First-principles data

Within r2SCAN+rVV10 shifted to the HSE06 gap, Rb6OSe2 (space group P-3m1, #164) is found to have a calculated onset above band gap of 0.07 eV, an onset of direct absorption at 10 per μm of 3.67 eV, a direct absorption at 589 nm of 0.00 per μm and an efficiency of an ideal solar cell 0.5 μm thick by direct absorption of 7.3 %. Mg3CrN3 (space group P6_3/mmc, #194) was studied in DFT (r2SCAN), where its electron mass (in the ab plane) equals 1.3 m_e and its electron mass (along c) equals 6.2 m_e. Within HSE06 + spin-orbit coupling, valence-band holes in SrLaAgSe2S (space group Cmcm, #63) is found to have a highest power factor over relaxation time (300 K) of 7.1 ×10¹⁰ W/(m K² s), a highest power factor over relaxation time (600 K) of 21 ×10¹⁰ W/(m K² s) and a highest power factor over relaxation time (900 K) of 37 ×10¹⁰ W/(m K² s). Within vdW-DF2, copper(I) nitrate (CuNO3) (space group R-3c, #167) is found to have a lowest optical phonon at the zone centre (negative if imaginary) of 93.07 cm⁻¹. Interstitial hydrogen in Mg2CdZn2Te5 (space group I-4m2, #119) was studied in r2SCAN+rVV10 with HSE06 band edges, where its transition level above valence band (+1/-1) equals 1.04 eV and its transition level below conduction band (+1/-1) equals 1.28 eV. Within DD-PBE0, Mg4ZnCdO6 (space group C2) is found to have an onset of strong absorption (10 per μm) of 5.689 eV, a reflectance at 589 nm of 7.843 %, a refractive index at 589 nm of 1.778, an extinction coefficient at 589 nm of 0.000, a refractive index at 193 nm of 2.062 and an extinction coefficient at 193 nm of 0.276. Within r2SCAN+rVV10, the (001) surface of La6Ir2TeSe3 (space group C2/m, #12) (outermost layer La, subsurface Se) is found to have a work function of 2.86 eV. MgV3O8 (space group P21/c) was studied in r2SCAN+U, where its elastic constant (C44) equals 62.1 GPa, its elastic constant (C55) equals 41.7 GPa, its elastic constant (C66) equals 47.2 GPa, its elastic constant (C15) equals -9.8 GPa, its elastic constant (C25) equals -22.1 GPa and its elastic constant (C35) equals -21.1 GPa. Ba2Pt7Al12 (space group P-6) was studied in DFT (r2SCAN), where its width of hyperbolic range equals 0.00 eV and its mean interband ε2 from 800 to 2500 nm equals 38. MgMn5O7F (space group R3m, #160) was studied in r2SCAN+U, where its gap slope with pressure equals -9.3 meV/GPa, its calculated gap slope with log volume equals 1.34 eV, its calculated least direct gap slope with log volume equals 1.33 eV, its log moment slope with log volume equals 0.17 and its hydrostatic bulk modulus equals 145 GPa. Within DFT (r2SCAN), LaScZn3 (space group Cmcm) is found to have a states at the Fermi level of 0.74 per eV per atom. KPdPS4 (space group P4_2/mnm, #136) (at 300 K) was studied in r2SCAN+rVV10, where its median speed (heat carriers along the worst direction) equals 1.1 km/s and its median lifetime (heat carriers along the worst direction) equals 9.5 ps. Within r2SCAN+rVV10 with HSE06 band edges, a neodymium vacancy defect in KNdS2 (space group R-3m, #166) (in the growth that favours it most) (remark: further charges may be stable) is found to have a formation energy with Fermi level at valence band top (charge +3) of 1.07 eV, a formation energy with Fermi level at valence band top (charge +2) of 1.75 eV, a formation energy with Fermi level at valence band top (charge +1) of 2.14 eV, a formation energy with Fermi level at valence band top (charge 0) of 3.67 eV, a formation energy with Fermi level at valence band top (charge -1) of 4.69 eV and a formation energy with Fermi level at valence band top (charge -2) of 5.88 eV. Valence-band holes in Cs2Te3 (space group Cmc2_1, #36) was studied in r2SCAN + spin-orbit coupling (remark: The undoped crystal's own electrons and holes change the coefficient by 10 μV/K or more up to 10¹⁸ per cm³ at 600 K and up to 10¹⁹ at 900 K, and the second set's often at heavier doping and lower temperature too. Those values, of which some even have their sign reversed, hang on the gap, and on giving electrons and holes the same relaxation time. r2SCAN usually makes a gap too narrow. HSE06 gives these bands a gap of 1.08 eV), where its Seebeck coefficient at 900 K (doping 1e+18 per cm³) equals -322 μV/K, its Seebeck coefficient at 900 K (doping 1e+19 per cm³) equals 115 μV/K, its Seebeck coefficient at 900 K (doping 1e+20 per cm³) equals 356 μV/K and its Seebeck coefficient at 900 K (doping 1e+21 per cm³) equals 164 μV/K. Within r2SCAN+U, InTiF6 (space group P-1) (remark: the magnetic order is undecided) is found to have a net moment of 0.12 μB per atom. YAg7Ga5 (space group Imm2, #44) was studied in DFT (r2SCAN), where its resistivity times mean free path along worst axis equals 20.2 ×10⁻¹⁶ Ω m².